DFT results

| formula | functional | Cu spin magnetic moment m<sub>s</sub> [Bohr magnetons] |
|---|---|---|
| francisite (BiCu<sub>3</sub>O<sub>8</sub>Se<sub>2</sub>Cl) | r²SCAN+rVV10 | 0.68 |